[DFT-r2SCAN] SnB4O7 (Pmn21): unit cell volume (Z = 2) = 205.0 Å³
[DFT-r2SCAN] Ti2Pd3 (C2/m): cell volume V = 152.5 Å³, number of formula units Z = 2, volume per atom = 15.25 Å³
[DFT-HSE06] Ti2B (R3m): unit cell volume (hexagonal axes, 18 atoms) = 236.4 Å³
[DFT-HSE06] Mg2CdAs2 (P3m1): volume of the conventional unit cell = 108.8 Å³, number of formula units Z = 1
[DFT-r2SCAN] Ca2Y2CuAu3Si4 (P-3m1): unit cell volume = 501.6 Å³, number of atoms in the cell = 24, volume per atom = 20.90 Å³
[DFT-PBEsol] BaAu3In (I4mm): cell volume = 248.1 Å³, number of atoms in the cell = 10
[r2SCAN+SOC] Ba6MgAu (I4/mmm): cell volume = 802.8 Å³, number of formula units Z = 2, volume per atom = 50.18 Å³
[DFT-HSE06] AuCuAl2Se4 (I-4): unit-cell volume (16 atoms) = 369.3 Å³